Q: What does r²SCAN+rVV10 give for vanadium molybdenum platinum selenide (VMo2PtSe8) (P2/m)?
A: The volume of the conventional unit cell is 253.0 Å³ and the number of atoms in the cell is 12.

Q: What does r²SCAN give for zirconium gold carbide (Zr2AuC) (P6_3/mmc)?
A: The volume of the conventional unit cell is 135.9 Å³ and the number of atoms in the cell is 8.

Task: estimate the r²SCAN result for MgGa2S2Te2 (C2).
Answer: volume of the conventional unit cell (14 atoms) 381.9 Å³

Task: estimate the r²SCAN result for strontium copper arsenide (SrCuAs) (P6_3/mmc).
Answer: volume of the conventional unit cell 134.2 Å³, number of atoms in the cell 6 and volume per atom 22.37 Å³

Task: estimate the PET-OMAD-S (machine-learned potential) result for tungsten molybdenum nitride (W4MoN5) (P-6m2).
Answer: volume of the conventional unit cell 100.6 Å³ and number of formula units Z 1

Q: What does PBE give for Ni3HgIn intermetallic (P6_3/mmc)?
A: The volume of the conventional unit cell (20 atoms) is 308.6 Å³.

Q: What does r²SCAN give for platinum gold sulfide (Pt5AuS8) (F-43m)?
A: The volume of the conventional unit cell is 1035 Å³ and the number of formula units Z is 4.

Task: estimate the SevenNet-l3i5 (machine-learned potential) result for TaCoAl (P-62m).
Answer: volume of the conventional unit cell (9 atoms) 128.0 Å³ and volume per atom 14.22 Å³